{"compound": "rhombohedral lithium tetrahydroborate", "space_group": "R3m", "method": "r2SCAN", "net magnetic moment [μB per formula unit]": 0.00}
{"compound": "rhombohedral LiFe₂NbO₆", "space_group": "R3̄", "method": "r2SCAN+U", "magnetic moment per formula unit [μB]": 0.00}
{"compound": "monoclinic TiNbAu₆", "space_group": "C2/m", "method": "r2SCAN", "magnetic moment [μB per formula unit]": 0.00}
{"compound": "orthorhombic CrRhO₂(OH)₂", "space_group": "Pmc2₁", "method": "r2SCAN+U+rVV10", "net magnetic moment [μB/formula unit]": 0.00}